Formula, Space group, Functional, Refractive index n_c at 589 nm, Refractive index at 589 nm normal to the bc plane, Refractive index n along [010] at λ = 589 nm
monoclinic Ba2Bi2O2S3, C2/m, r²SCAN+rVV10 shifted to the HSE06 gap, 2.36, 3.21, 3.33